Computed values

r2SCAN predicts that Ca2Ni6AlO14 in P2_1/m, monoclinic has a max. atomic moment of 0.82 μ_B and a modulus of the electron spin polarization P(E_F) of 0.00 %.

r2SCAN+rVV10 shifted to the HSE06 gap predicts that C16H11NOS in Cc, monoclinic has an index of refraction at 19° to the a-axis for a wavelength of 589 nm of 1.70, a refractive index n_b at 589 nm of 2.13 and a RI at 589 nm (45° from the c axis) of 2.24.

r2SCAN gives Ba3Bi2O7 in I4/mmm a Drude plasma frequency of 2.89 eV, a root-mean-square Fermi velocity of 6.16 ×10⁵ m/s, a ρλ of 38.2 ×10⁻¹⁶ Ω m², a min. plasma freq. of 0.07 eV, a maximum plasma frequency of 3.54 eV and a resistivity–mean free path product along the best axis of 25.5 ×10⁻¹⁶ Ω m².

r2SCAN with HSE06 band edges predicts that Si_{Ga} in Ga4As3P in P-43m, cubic (growth conditions most conducive to defect formation) has an E_form at the VBM (q = +1) of -0.42 eV, an E_form at the VBM (q = 0) of 1.24 eV and an E_form at the VBM (q = -1) of 3.42 eV.

HSE06 gives the Nb_{Zr}–O_{i} complex in m-zirconium dioxide (remark: Nb_Zr–O_i(+1) is lower with its parts further apart) a pair binding energy ((Nb_{Zr}–O_{i})^• from Nb_{Zr}^• + O_{i}^×, positive means attraction) of -0.18 eV.

r2SCAN gives Ti5NbIn4 in P4/mmm, tetragonal an absorptive part of the interband relative permittivity at 3 eV of 15 and an absorptive part of the interband relative permittivity at 5 eV of 10.

r2SCAN predicts that Ti6Fe5Co in Cmmm, orthorhombic has a magnetic polarization J of 0.080 T and a spin polarization ratio at the Fermi level of 53 %.

r2SCAN predicts that In2AlP3 in I-4m2, tetragonal has an In 5s orbital occupancy per atom of 1.0, an occupied In 5s band center relative to the valence band maximum of -5.96 eV, an In 5p orbital occupancy per atom of 1.7, an Al 3p orbital occupancy per atom of 1.7, a P 3p orbital occupancy per atom of 3.9 and an occupied P 3p band center relative to the valence band maximum of -2.58 eV.

r2SCAN predicts that CaNbAl11 in C2/m, monoclinic has a volume per atom of 18 Å^3/atom.

HSE06 gives a two-dimensional crystal of MgTeMoO6 in P2_12_12, orthorhombic (layer count 1) a surface EA of 4.5 eV.

r2SCAN gives UZrRh6 in P4/mmm, tetragonal a ΔE_f of -0.8 eV per atom.

r2SCAN predicts that CaY2Cu2Al7 in R-3m, rhombohedral has a real relative permittivity (n² − k²) at 633 nm of -0.80 and an imaginary relative permittivity (2nk) at 633 nm of 27.

r2SCAN+rVV10 with HSE06 band edges predicts that Amm2 KNbO3(010) on I-42d MgSiAs2(101) has a valence band offset E_v(KNbO3) − E_v(MgSiAs2) of -3.17 eV and a conduction band offset E_c(KNbO3) − E_c(MgSiAs2) of -1.63 eV.

r2SCAN predicts that the (12-1) surface of TlSc11Al12N24 in Pm has a surface energy per unit area of 1.8 J m⁻².

r2SCAN gives MgZr2Rh in P4mm, tetragonal a ρλ product along the least favorable axis of 24.3 ×10⁻¹⁶ Ω m².

r2SCAN predicts that Ba2Sr13 in P-1, triclinic has an EFG asymmetry parameter η at the Ba site of 0.50.

HSE06 gives the (100) surface of Pt2CuGa in I4/mmm (9.9 Å film) (remark: doubtful: it includes the strain energy of another functional's geometry) a surface energy per unit area of 1.8 J m⁻².

r2SCAN+rVV10 with HSE06 band edges predicts that F-43m AlP(110) on Pm-3m CsPbF3(110) has a valence band offset E_v(AlP) − E_v(CsPbF3) of 0.68 eV.

r2SCAN+rVV10 gives C4N5S3 in P-1 a pressure coefficient of the band gap dE_g/dP of -62.0 meV/GPa, a theoretical band gap volume deformation potential of 0.93 eV, a theoretical logarithmic volume derivative of the minimum direct bandgap of 0.87 eV, a logarithmic volume derivative of the magnetic moment of 1.07 and an incompressibility K of 15.1 GPa.

HSE12 predicts that Au2CuSnTe4 in I-42m, tetragonal has a N(E) within ~0.2 eV of E_F of 0.395 states/eV per atom.

HSE06 predicts that Na5InO4 in Pmmn, orthorhombic has a ΔE_f of -1.4 eV per atom.

r2SCAN+rVV10 gives orthorhombic AlGaN2(010) [wurtzite (10-10)]/zircon-type yttrium orthovanadate (110) a W_sep of 1.31 J m⁻², a shortest nearest-neighbor distance across the interface of 1.90 Å and an interface dipole potential step ΔV of 0.339 eV.

r2SCAN predicts that ScIr6Al5 in Immm, orthorhombic has an electric field gradient V_zz at Sc of -0.22 ×10²¹ V/m², an EFG asymmetry parameter η at the Sc site of 0.02, a size of the Sc NMR quadrupolar coupling C_Q of 1.19 MHz and a max. NQR freq. (Sc) of 0.255 MHz.

r2SCAN predicts that Gd3AcV4O16 in C222, orthorhombic has a ΔE_f of -3.2 eV per atom.